{"formula": "TiAs", "sg": "P63/mmc", "xc": "PBEsol+DMFT", "Sommerfeld coefficient γ [mJ/(mol K²)]": 2.416}
{"formula": "CoCu5", "sg": "P2/m, #10", "xc": "PBEsol+DMFT", "Sommerfeld coefficient γ [mJ/(mol K²)]": 32.196}
{"formula": "Al4NiPtRh2", "sg": "R-3m, #166", "case": "+1.5% [1-100]/[0001] shear strain", "xc": "PBEsol+DMFT", "Sommerfeld coefficient γ [mJ/(mol K²)]": 10.896}
{"formula": "Ge4IrNi", "sg": "P4/mmm, #123", "xc": "PBEsol+DMFT", "Sommerfeld coefficient γ [mJ/(mol K²)]": 4.866}
{"formula": "Co4Fe3Pd", "sg": "P-6m2, #187", "xc": "PBEsol+DMFT", "Sommerfeld coefficient γ [mJ/(mol K²)]": 131.52}
{"formula": "CuNi4Se8", "sg": "F-43m, #216", "xc": "PBEsol+DMFT", "Sommerfeld coefficient γ [mJ/(mol K²)]": 23.41}
{"formula": "CoNi5V2", "sg": "I4/mmm, #139", "xc": "PBEsol+DMFT", "Sommerfeld coefficient γ [mJ/(mol K²)]": 51.328}
{"formula": "Y4Ni2ZnGa", "sg": "R-3m", "xc": "PBEsol+DMFT", "Sommerfeld coefficient γ [mJ/(mol K²)]": 15.856}
{"formula": "MoPt2", "sg": "Immm, #71", "xc": "PBEsol+DMFT", "Sommerfeld coefficient γ [mJ/(mol K²)]": 4.695}
{"formula": "CV2W", "sg": "Cmcm, #63", "xc": "PBEsol+DMFT", "Sommerfeld coefficient γ [mJ/(mol K²)]": 4.732}
{"formula": "Ca2LaNiSr", "sg": "P4/mmm, #123", "case": "(100) biaxial strain, ε = -1.5%", "xc": "PBEsol+DMFT", "Sommerfeld coefficient γ [mJ/(mol K²)]": 7.335}
{"formula": "MoPt", "sg": "Pmma, #51", "case": "+2.4% [010]/[001] shear strain", "xc": "PBEsol+DMFT", "Sommerfeld coefficient γ [mJ/(mol K²)]": 3.788}
{"formula": "Co3Ni2Cu", "sg": "C2/m", "xc": "PBEsol+DMFT", "Sommerfeld coefficient γ [mJ/(mol K²)]": 95.46}
{"formula": "B19 AuTi", "case": "under 5 GPa pressure", "xc": "PBEsol+DMFT", "Sommerfeld coefficient γ [mJ/(mol K²)]": 12.056}
{"formula": "Fe6C3N2", "sg": "R-3m", "xc": "PBEsol+DMFT", "Sommerfeld coefficient γ [mJ/(mol K²)]": 44.05}
{"formula": "PdTe5", "sg": "P2/m, #10", "xc": "PBEsol+DMFT", "Sommerfeld coefficient γ [mJ/(mol K²)]": 5.952}
{"formula": "rutile VO2", "sg": "P42/mnm", "case": "at 5 GPa", "xc": "PBEsol+DMFT", "Sommerfeld coefficient γ [mJ/(mol K²)]": 18.138}
{"formula": "Co2MgTa", "sg": "P4/mmm, #123", "case": "(001) biaxial strain, ε = +0.8%", "xc": "PBEsol+DMFT", "Sommerfeld coefficient γ [mJ/(mol K²)]": 16.924}
{"formula": "ZrTi3Fe4H4", "sg": "Fmm2", "xc": "PBEsol+DMFT", "Sommerfeld coefficient γ [mJ/(mol K²)]": 23.84}
{"formula": "Co5W(10-10)", "sg": "P-62m, #189", "case": "3.8 Å thick film", "xc": "PBEsol+DMFT", "Sommerfeld coefficient γ [mJ/(mol K²)]": 118.50}
{"formula": "ScRuCo2C", "sg": "P4/mmm", "xc": "PBEsol+DMFT", "Sommerfeld coefficient γ [mJ/(mol K²)]": 16.075}
{"formula": "Ge2Si2TiZr", "sg": "F222, #22", "xc": "PBEsol+DMFT", "Sommerfeld coefficient γ [mJ/(mol K²)]": 5.484}
{"formula": "GdMn3Ti2", "sg": "P4/mmm, #123", "xc": "PBEsol+DMFT", "remark": "not the ground state", "Sommerfeld coefficient γ [mJ/(mol K²)]": 54.930}
{"formula": "Y3TiO", "sg": "Pm-3m", "case": "on the lattice of Y3ZrO", "xc": "PBEsol+DMFT", "Sommerfeld coefficient γ [mJ/(mol K²)]": 22.140}
{"formula": "Ga3IrTi2", "sg": "R-3m, #166", "xc": "PBEsol+DMFT", "Sommerfeld coefficient γ [mJ/(mol K²)]": 10.572}
{"formula": "S7SeSn3V", "sg": "P3m1, #156", "xc": "PBEsol+DMFT", "Sommerfeld coefficient γ [mJ/(mol K²)]": 88.42}
{"formula": "AlC3Cr2Hf2", "sg": "P63/mmc, #194", "xc": "PBEsol+DMFT", "Sommerfeld coefficient γ [mJ/(mol K²)]": 34.712}
{"formula": "RhIn2", "sg": "I4/mcm", "xc": "PBEsol+DMFT", "Sommerfeld coefficient γ [mJ/(mol K²)]": 3.741}
{"formula": "CNVW", "sg": "Pm, #6", "xc": "PBEsol+DMFT", "Sommerfeld coefficient γ [mJ/(mol K²)]": 1.044}
{"formula": "CoLa3Sb", "sg": "Pm-3m, #221", "xc": "PBEsol+DMFT", "Sommerfeld coefficient γ [mJ/(mol K²)]": 10.540}
{"formula": "Ir5Nb", "sg": "P2/m, #10", "xc": "PBEsol+DMFT", "Sommerfeld coefficient γ [mJ/(mol K²)]": 8.982}
{"formula": "SiTiZn2", "sg": "P4/mmm, #123", "case": "(001) biaxial strain, ε = -1%", "xc": "PBEsol+DMFT", "Sommerfeld coefficient γ [mJ/(mol K²)]": 3.188}